DFT results

In4SbAs3 (P-43m), migration of the indium interstitial, path: the easiest by r2SCAN+rVV10 on a learned potential's paths -> migration barrier Em 0.50 eV
AlAs, migration of the silicon interstitial, +2 charge state by HSE (remark: At the highest saddle the closed shell isn't the lowest electronic state) -> barrier to long-range migration in 3D 1.50 eV
GeO2, migration of the boron interstitial, α-quartz, +1 charge state by HSE (remark: this method missed its lab check) -> barrier to long-range migration in 3D 2.89 eV
tetradymite (Bi2Te2S), sulfur diffusion via vacancies, ion charge: -2, path: the easiest by HSE06 on a learned potential's paths -> migration barrier Em 1.45 eV
MgO, migration of the nickel interstitial, neutral by RPA+ on HSE06's orbitals (remark: this method missed its lab check) -> barrier to long-range migration in 3D 0.52 eV
Y2Mo4O15 (P21/c), Y migration by the vacancy mechanism, charge: 3, path: the easiest by r2SCAN on a learned potential's paths (remark: The barrier in all three directions came out 0.31 eV below that of the easiest path, which can't be so. The two calculations each had a search of their own, and differ in their size corrections or in the hops that they took to DFT, so both are that unsure) -> migration barrier Em 2.76 eV
Al2O3, diffusion of the In_{Al}-V_{Al} complex, corundum, -3 charge state by r²SCAN (remark: this method missed its lab check) -> barrier to long-range migration in 3D 2.62 eV
GaAs, migration of the sulfur interstitial, neutral by RPA+ on HSE06's orbitals -> barrier to long-range migration in 3D 0.85 eV
zinc-blende GaN, nitrogen diffusion via vacancies, ion charge: -3, path: the easiest by r2SCAN on a learned potential's paths -> migration barrier Em 2.80 eV
MoS2 (P6_3/mmc), migration of the platinum interstitial, bulk 2H, neutral by r²SCAN (remark: r2SCAN's barrier changed by -0.10 eV from the smaller supercell to the larger, so it may not be converged in the cell's size) -> (0 0 1) in-plane migration barrier 1.10 eV
SiC, migration of the potassium interstitial, 4H, +1 charge state by RPA+ on r2SCAN's orbitals (remark: r2SCAN's barrier changed by -0.42 eV from the smaller supercell to the larger, so it may not be converged in the cell's size; At the highest saddle the closed shell isn't the lowest electronic state; r2SCAN's gap at that k-point is only 0.47 eV in one structure, and the RPA is unsure at small gaps; this method missed its lab check) -> activation energy for migration in the (0 0 1) plane 1.91 eV
La2O3, oxygen diffusion via vacancies, hexagonal, +2 charge state by CCSD(T) embedded in RPA+ (remark: not checked against measurements) -> 2NN hop barrier (d = 3.14 Å) 0.54 eV
ZnS (F-43m), migration of the titanium interstitial, zinc-blende, +2 charge state, unpaired electrons: 2 by r²SCAN -> E_mig for 3D diffusion 1.21 eV
HfO2, diffusion of the F_{O}-V_{O} complex, polar orthorhombic, +3 charge state by RPA+ on HSE06's orbitals (remark: The guest and the vacancy have formal charges of one sign, so they may repel, and be kept together only by the definition; this method missed its lab check) -> activation energy for migration along [0 0 1] 0.63 eV
HfSiO4, diffusion of the S_{O}-V_{O} complex, zircon-type, +2 charge state by RPA+ on HSE06's orbitals (remark: this method missed its lab check) -> barrier to long-range migration in 3D 2.53 eV
BAs, migration of the argon interstitial, zinc-blende, neutral by RPA+ on HSE06's orbitals (remark: this method missed its lab check) -> barrier to long-range migration in 3D 1.67 eV
ZrO2 (P2_1/c), diffusion of the Sn_{Zr}-V_{Zr} complex, monoclinic, -4 charge state by r²SCAN -> migration barrier Em in the [0 0 1] direction 2.37 eV, energy of the highest-lying transition state in which the impurity atom moves 2.37 eV, upper bound on the migration barrier in the (1 0 0) plane 2.73 eV, three-dimensional diffusion barrier (upper limit) 3.47 eV
Cu2MgGeSe4 (I-42m), Cu migration by the vacancy mechanism, charge: 1, path: the easiest by r2SCAN on a learned potential's paths -> migration barrier Em 1.03 eV
AlN, He migration by the interstitial mechanism, wurtzite, charge 0 by r²SCAN (remark: this method missed its lab check) -> activation energy for migration along [0 0 1] 1.76 eV
Ge, migration of the molybdenum interstitial, neutral by HSE (remark: At the highest saddle the closed shell isn't the lowest electronic state; If the spin changes on the way, to 2 unpaired electrons, the barrier in r2SCAN in the smaller cell could be as low as 0.80 eV; If the spin changes on the way, to 4 unpaired electrons, the barrier in r2SCAN could be as low as 0.80 eV; If the spin changes on the way, to 4 unpaired electrons, the barrier in HSE06 could be as low as 0.87 eV) -> E_mig for 3D diffusion 1.45 eV
GaP, migration of the bromine interstitial, -1 charge state by CCSD(T) embedded in RPA+ (remark: The lowest form's or the saddle's largest moves, in the smaller cell and then in HSE06, add up to over 0.8 Å, so HSE06's value is less sure; In earlier runs, with structures that HSE06 relaxed itself, its barrier was 1.02 eV, so r2SCAN's may not suit this or the later methods; not checked against measurements) -> barrier to long-range migration in 3D 1.22 eV
V2CaO4 (P2_1/c), calcium diffusion via vacancies, ion charge: 2, path: the easiest by r2SCAN+U on a learned potential's paths -> migration barrier Em 0.95 eV
In2O3 (Ia-3), migration of the helium interstitial, bixbyite, neutral by HSE -> E_mig for 3D diffusion 0.92 eV
Rh5Ge7 (I4mm), migration of the germanium interstitial, path: the easiest by r2SCAN on a learned potential's paths -> migration barrier Em 0.35 eV